DFT results

TiV2Pt9 [P4/mmm] | r²SCAN | elastic tensor component C11: 366 GPa | elastic tensor component C12: 196 GPa | elastic tensor component C13: 195 GPa | elastic tensor component C33: 366 GPa | elastic tensor component C44: 141 GPa | elastic tensor component C66: 143 GPa
B₂TeO₅ [No. 15] | r²SCAN+rVV10 | elastic tensor component C46: 4.4 GPa
LaRh5As2 [Immm] | r²SCAN | elastic tensor component C11: 237 GPa | elastic tensor component C12: 117 GPa | elastic tensor component C13: 127 GPa | elastic tensor component C22: 347 GPa | elastic tensor component C23: 140 GPa | elastic tensor component C33: 264 GPa
CaIrInGa [No. 12] | r²SCAN | elastic tensor component C44: 62.6 GPa | elastic tensor component C55: 38.4 GPa | elastic tensor component C66: 30.2 GPa | elastic tensor component C15: 1.7 GPa | elastic tensor component C25: 1.6 GPa | elastic tensor component C35: -7.3 GPa
TiNbVMo [No. 216] | r²SCAN | elastic tensor component C11: 271 GPa | elastic tensor component C12: 112 GPa | elastic tensor component C44: 47.0 GPa
La3Au2Sn2 [C2/m] | r²SCAN | elastic tensor component C46: 1.3 GPa
C32H30Si2 [P-1] | r²SCAN+rVV10 | elastic tensor component C24: 1.5 GPa | elastic tensor component C25: -0.9 GPa | elastic tensor component C26: -2.3 GPa | elastic tensor component C34: 3.9 GPa | elastic tensor component C35: 3.2 GPa | elastic tensor component C36: 3.3 GPa
CsAs₄F₁₃ [No. 82] | r²SCAN | elastic tensor component C16: -1.9 GPa
SrMg₃Si₃ [No. 63] | r²SCAN | elastic tensor component C44: 51.9 GPa | elastic tensor component C55: 41.0 GPa | elastic tensor component C66: 48.5 GPa
HfSnTe4 [Cmc21] | r²SCAN+rVV10 | elastic tensor component C44: 13.3 GPa | elastic tensor component C55: 20.2 GPa | elastic tensor component C66: 15.5 GPa
Ag₃IrF₇ [No. 8] | PBEsol+U | elastic tensor component C44: 15.4 GPa | elastic tensor component C55: 15.3 GPa | elastic tensor component C66: 14.9 GPa | elastic tensor component C15: -2.3 GPa | elastic tensor component C25: -5.3 GPa | elastic tensor component C35: -7.5 GPa
YScPd₄Al₂ [No. 187] | r²SCAN | elastic tensor component C11: 182 GPa | elastic tensor component C12: 104 GPa | elastic tensor component C13: 87.6 GPa | elastic tensor component C33: 169 GPa | elastic tensor component C44: 35.6 GPa
C₂₀H₁₈I₄N₄O₂ [No. 2] | r²SCAN+rVV10 | elastic tensor component C45: 2.4 GPa | elastic tensor component C46: 0.4 GPa | elastic tensor component C56: 1.1 GPa
Sc₅Mn [No. 12] | r²SCAN | elastic tensor component C46: -0.7 GPa
K₂NaInSb₂ [No. 64] | r²SCAN+rVV10 | elastic tensor component C44: 10.2 GPa | elastic tensor component C55: 20.9 GPa | elastic tensor component C66: 9.7 GPa
La₂MgCrO₆ [No. 2] | r²SCAN+U | elastic tensor component C45: 19.9 GPa | elastic tensor component C46: 1.8 GPa | elastic tensor component C56: -0.2 GPa
Ga₃AlN₄ [No. 8] | r²SCAN | elastic tensor component C11: 367 GPa | elastic tensor component C12: 106 GPa | elastic tensor component C13: 127 GPa | elastic tensor component C22: 375 GPa | elastic tensor component C23: 126 GPa | elastic tensor component C33: 350 GPa
pyrochlore scandium digermanate | r²SCAN | elastic tensor component C11: 466 GPa | elastic tensor component C12: 119 GPa | elastic tensor component C44: 117 GPa
CuAl [No. 191] | r²SCAN | elastic tensor component C11: 212 GPa | elastic tensor component C12: 104 GPa | elastic tensor component C13: 40.2 GPa | elastic tensor component C33: 248 GPa | elastic tensor component C44: 51.3 GPa
Rh₃PdGe₄ [No. 6] | r²SCAN | elastic tensor component C46: -2.7 GPa
BaSrMgSbAs [No. 36] | r²SCAN+rVV10 and r²SCAN | elastic tensor component C44: 15.3 GPa | elastic tensor component C55: 32.3 GPa | elastic tensor component C66: 25.5 GPa
ZrPt₆Zn₅ [No. 65] | r²SCAN | elastic tensor component C44: 83.3 GPa | elastic tensor component C55: 71.5 GPa | elastic tensor component C66: 107 GPa
C16H12CdN10O6 [P-1] | r²SCAN+rVV10 | elastic tensor component C11: 58.0 GPa | elastic tensor component C12: 15.3 GPa | elastic tensor component C13: 12.2 GPa | elastic tensor component C22: 29.9 GPa | elastic tensor component C23: 6.3 GPa | elastic tensor component C33: 20.0 GPa
C2H9NO6P2 [P-1] | r²SCAN+rVV10 | elastic tensor component C24: -5.6 GPa | elastic tensor component C25: -1.6 GPa | elastic tensor component C26: -0.9 GPa | elastic tensor component C34: 0.7 GPa | elastic tensor component C35: -1.0 GPa | elastic tensor component C36: 1.8 GPa
Sr2PtAgIn4 [Amm2] | r²SCAN | elastic tensor component C44: 22.1 GPa | elastic tensor component C55: 22.5 GPa | elastic tensor component C66: 48.7 GPa
Y2MgIn3 [Fmmm] | r²SCAN | elastic tensor component C44: 42.4 GPa | elastic tensor component C55: 48.5 GPa | elastic tensor component C66: 44.8 GPa
La₂ZrAu₃Al₄ [No. 115] | r²SCAN | elastic tensor component C11: 144 GPa | elastic tensor component C12: 73.1 GPa | elastic tensor component C13: 73.0 GPa | elastic tensor component C33: 133 GPa | elastic tensor component C44: 39.4 GPa | elastic tensor component C66: 40.4 GPa
C14H10N2NiO4S4 [P-1] | r²SCAN+rVV10 | elastic tensor component C11: 41.2 GPa | elastic tensor component C12: 18.2 GPa | elastic tensor component C13: 37.1 GPa | elastic tensor component C22: 20.4 GPa | elastic tensor component C23: 21.8 GPa | elastic tensor component C33: 71.4 GPa
CsBiNb2O7 [Pmc21] | r²SCAN | elastic tensor component C11: 80.4 GPa | elastic tensor component C12: 39.7 GPa | elastic tensor component C13: 38.2 GPa | elastic tensor component C22: 145 GPa | elastic tensor component C23: 33.5 GPa | elastic tensor component C33: 133 GPa
La₅Pt₃Cu₂Al₁₅ [No. 107] | r²SCAN | elastic tensor component C11: 158 GPa | elastic tensor component C12: 44.3 GPa | elastic tensor component C13: 69.3 GPa | elastic tensor component C33: 150 GPa | elastic tensor component C44: 57.9 GPa | elastic tensor component C66: 52.1 GPa
C₆H₁₈I₆N₂Pb [No. 14] | r²SCAN+rVV10 | elastic tensor component C46: -0.5 GPa
Cu₃Ga₃Te₄Se₂ [No. 9] | r²SCAN+rVV10 | elastic tensor component C44: 33.1 GPa | elastic tensor component C55: 25.6 GPa | elastic tensor component C66: 25.4 GPa | elastic tensor component C15: -0.3 GPa | elastic tensor component C25: 10.3 GPa | elastic tensor component C35: -10.1 GPa